DFT results

Formula	Space group	Functional	Result
ZnAlSbTe	R3m	r2SCAN+rVV10	vibrational contribution to the entropy at 50 K 22.4 J/(mol K); vibrational contribution to the entropy at 100 K 57.2 J/(mol K); vibrational contribution to the entropy at 200 K 110.4 J/(mol K); vibrational contribution to the entropy at 298 K 146.4 J/(mol K); vibrational contribution to the entropy at 600 K 213.6 J/(mol K); vibrational contribution to the entropy at 1000 K 264.0 J/(mol K)
Cs3NaTi2Cl9	C2/m	r2SCAN+U+rVV10	distance to the convex hull 19 meV per atom; electronic density of states at the Fermi level N(EF) 0.19 per eV per atom; unenhanced Sommerfeld coefficient γ 6.6 mJ/(mol K²); density 3.41 g/cm³